Calculated properties

| crystal | space group | functional | result |
|---|---|---|---|
| Ra2UF8 | C2/m | r2SCAN+U | hole mass (along b) 8.2 m_e |
| BaLa2CoO5 | Immm, no. 71 | r2SCAN+U | hole mass (along a) 2.8 m_e; hole mass (along c) 7.2 m_e; hole mass (along b) 14 m_e |
| Ni(NH3)2Cl2 | C2/m | r2SCAN+U+rVV10 | hole mass (at 3° from c) 3.1 m_e; hole mass (at 3° from the normal to the bc plane) 4.8 m_e; hole mass (along b) 24 m_e |
| bismuth antimonate | P21/c, no. 14 | r²SCAN | hole mass (at 5° from [101]) 0.74 m_e; hole mass (along b) 0.94 m_e; hole mass (at 3° from [10−1]) 5.8 m_e |
| Li2UAt6 | P-31m, no. 162 | r2SCAN+rVV10 | hole mass (in the ab plane) 6.8 m_e; hole mass (along c) 2.7 m_e |
| KCuAlF6 | Pnma, no. 62 | r²SCAN | hole mass (along b) 20 m_e; hole mass (along c) 24 m_e |
| zinc orthotellurate | C2/c, no. 15 | r²SCAN | hole mass (at 8° from [10−1]) 2.2 m_e; hole mass (along b) 3.5 m_e; hole mass (at 12° from [101]) 5.2 m_e |
| RbTlAu2Se2 | Amm2 | r2SCAN+rVV10 | hole mass (along b) 0.41 m_e; hole mass (along a) 1.8 m_e; hole mass (along c) 6.4 m_e |
| Rb3Al2Bi3 | Cmcm, no. 63 | r2SCAN+rVV10 | hole mass (along c) 0.24 m_e; hole mass (along b) 0.80 m_e; hole mass (along a) 2.9 m_e |
| Rb3Sc2CrS6 | C2/m, no. 12 | r²SCAN | hole mass (along a) 0.99 m_e; hole mass (along b) 1.1 m_e; hole mass (normal to the ab plane) 7.6 m_e |
| Tl3FeF6 | P21/c | r2SCAN+U | hole mass (at 4° from c) 1.8 m_e; hole mass (along b) 2.1 m_e; hole mass (at 4° from the normal to the bc plane) 5.9 m_e |
| C4H6PtS6 | P21/c, no. 14 | r2SCAN+rVV10 | hole mass (at 4° from the normal to the bc plane) 1.1 m_e; hole mass (at 4° from c) 3.6 m_e; hole mass (along b) 5.8 m_e |
| Li2ScNpSe4 | P2/m | r²SCAN | hole mass (along b) 0.25 m_e; hole mass (at 12° from [101]) 2.8 m_e; hole mass (at 13° from [10−1]) 12 m_e |
| C9H15NO | P21, no. 4 | r2SCAN+rVV10 | hole mass (along b) 3.9 m_e; hole mass (at 10° from the normal to the bc plane) 34 m_e |
| CaAs2O6 | P63/mcm, no. 193 | r²SCAN | hole mass (in the ab plane) 13 m_e; hole mass (along c) 1.5 m_e |
| BaPd(NO2)4·H2O | P21/c, no. 14 | r²SCAN | hole mass (along b) 5.5 m_e; hole mass (at 2° from c) 13 m_e; hole mass (at 2° from the normal to the bc plane) 36 m_e |
| LiBeP | P4/nmm, no. 129 | r²SCAN | hole mass (in the ab plane) 0.30 m_e; hole mass (along c) 0.98 m_e |
| KFeVS3 | P21/m | r²SCAN | hole mass (along b) 0.98 m_e; hole mass (along a) 2.7 m_e |
| Na2USnS4 | P2/m | r²SCAN | hole mass (along b) 0.77 m_e |
| NaYSnCl6 | P-31c | r2SCAN+rVV10 | hole mass (in the ab plane) 0.77 m_e; hole mass (along c) 0.76 m_e |
| Sr4OBr6 | P63mc, no. 186 | r2SCAN+rVV10 | hole mass (in the ab plane) 5.4 m_e; hole mass (along c) 11 m_e |
| (Br3)(AsF6) | P-1 | r2SCAN+rVV10 | hole mass (at 14° from [111]) 2.8 m_e; hole mass (at 24° from [1−10]) 5.8 m_e; hole mass (at 4° from [11−1]) 16 m_e |
| Na2BeSe2 | Ibam, no. 72 | r²SCAN | hole mass (along c) 1.2 m_e; hole mass (along a) 2.9 m_e; hole mass (along b) 9.6 m_e |
| Rb2SrSn2Te4 | C2/m, no. 12 | r2SCAN+rVV10 | hole mass (along b) 0.26 m_e; hole mass (at 9° from a) 0.91 m_e; hole mass (at 9° from the normal to the ab plane) 4.4 m_e |
| SrRuF6 | R-3m, no. 166 | r²SCAN | hole mass (in the ab plane) 28 m_e; hole mass (along c) 23 m_e |
| TlNp(SO4)2 | C2/m, no. 12 | r²SCAN | hole mass (at 2° from a) 22 m_e; hole mass (along b) 26 m_e; hole mass (at 2° from the normal to the ab plane) 50 m_e |
| Mg3MnN3 | P63/mmc, no. 194 | r²SCAN | hole mass (along c) 0.19 m_e |
| CeAuBr6 | C2/m, no. 12 | r2SCAN+rVV10 | hole mass (along c) 0.88 m_e; hole mass (along b) 1.9 m_e |
| K4Ce3S8 | R-3m, no. 166 | r2SCAN+rVV10 | hole mass (in the ab plane) 2.1 m_e; hole mass (along c) 25 m_e |
| LiPbRhF6 | P-31c, no. 163 | r²SCAN | hole mass (in the ab plane) 4.4 m_e; hole mass (along c) 1.8 m_e |
| Cu2In2SeS3 | C2, no. 5 | r²SCAN | hole mass (at 17° from a) 0.60 m_e; hole mass (along b) 0.98 m_e; hole mass (at 17° from the normal to the ab plane) 1.7 m_e |
| Al2Si2O5(OH)4 | Cc, no. 9 | r2SCAN+rVV10 | hole mass (at 2° from a) 9.0 m_e; hole mass (along b) 21 m_e |